Calculated properties

Calculations on cubic Cu3B7O13Cl with DFT-r2SCAN yield a volume of 8.8 Å3/atom.
With DFT-r2SCAN, we obtain for NbMnNiPt [Pmmm] a L* of 82, a redness (a*) of 1, a color parameter b* of -1 and a CIELAB chroma C* of 1.
Calculations on calcium zirconium oxide [P4mm] with DFT-r2SCAN yield a ΔE_hull of 133 meV atom⁻¹, a cohesive energy of the solid of 6.72 eV per atom and a density of 4.20 g cm⁻³. As measured, CaZrO3 (perovskite type, Pnma) has a density of 4.621 g/cm³ (X-ray cell volume).
Calculations on Na4HoSc3Se8 [R-3m] with DFT-r2SCAN yield an effective mass of holes in the a–b plane of 0.45 m_e and a mh* along c of 4.4 m_e.
Calculations on Ba4SnAt4 [C2/m] with r2SCAN+rVV10 yield a distance between the nearest barium and tin atoms of 3.35 Å and a distance between the nearest barium and astatine atoms of 3.60 Å.
Calculations on TiO2(B) [C2/m] (+1% uniaxial strain along [100], other dimensions held) with DFT-HSE06 yield a theoretical lowest direct band-gap energy E_dir of 4.507 eV. Experimentally, unstrained TiO2 (anatase, I41/amd) has a smallest direct gap of 3.5 eV.
Calculations on NiSi3P4 [I-42m] with r2SCAN+rVV10 yield a ΔEf of -0.30 eV per atom.
With DFT-r2SCAN, we obtain for ordered Mg2PdGe0.5Si0.5 [P-6m2] a Re εr at 633 nm wavelength of 3.6 and an ε″(633 nm) of 21.
Calculations on amorphous Nb2O5–Ta2O5–TiO2 (61.1 mol% Nb2O5, 15.9 mol% Ta2O5, 23 mol% TiO2) with r2SCAN+rVV10 (remark: a learned potential made the glass; the cells have voids) yield a mean Z*_Nb of 6.40 e, a mean Z*_O of -2.56 e, a mean Z*_Ta of 6.40 e and a mean Z*_Ti of 5.14 e.
Calculations on BaGeAs2 [C2/c] with DFT-HSE06 yield a theoretical band-gap energy of 1.20 eV.
Calculations on AgZrSi2O7 [C2] with DFT-r2SCAN yield an avg. Bader vol. (Ag) of 16.2 Å^3, an avg. Bader vol. (Zr) of 10.2 Å^3, an avg. Bader vol. (Si) of 2.8 Å^3 and an avg. Bader vol. (O) of 14.9 Å^3.
Calculations on an Er-for-Cu substitution in Rb2Cu2TiS4 [P42/mcm] with r2SCAN with HSE06 band edges (remark: further charges may be stable) yield an unpaired electron count excluding 4f shells at charge +2 of 0.00 and an unpaired electron count excluding 4f shells at charge 0 of 2.
Calculations on DyPdAs [Pnma] with DFT-r2SCAN yield a DOS at the Fermi level of 0.015 per eV per atom.
With DFT-r2SCAN, we obtain for Ba2(PO4)Br [P21/c] a ΔE_hull of 0.0 meV atom⁻¹, a cohesive energy of the solid of 5.57 eV per atom and a density of 4.32 g cm⁻³.
Calculations on PdCu7 [Fm-3m] with DFT-r2SCAN yield an elongation of the equilibrium crystal habit of 1, a particle flatness (Wulff model) of 1, a surface energy weighted by Wulff facet area fractions of 1.63 J m⁻², a formation energy of a 5 nm nanoparticle of 0.110 eV per atom, a degree of sphericity of the equilibrium crystal habit of 0.94 and a relative area of the {100} form in the equilibrium morphology of 22.3 %.
With PBEsol+DMFT, we obtain for magnesium orthotitanate [P-3m1] ([1-100], [0001] shear strain component = +4.5%) a theoretical band-gap energy of 5.53 eV.